Crystal  Symmetry  Theory  Result
SrCaTi2O6  R3  rigid-ion Morse (force field)  cell volume V (hexagonal axes) 390.0 Å³; number of atoms in the cell 30
GeSi15  Amm2  PET-OMAD-S (machine-learned potential)  conventional cell volume (32 atoms) 645.9 Å³
half-Heusler MgCuSn  -  LDA  volume of the conventional unit cell (Z = 4) 224.3 Å³
ScIn2Te4  Imma  SevenNet-l3i5 (machine-learned potential)  cell volume 972.1 Å³; number of formula units Z 4; volume per atom 34.72 Å³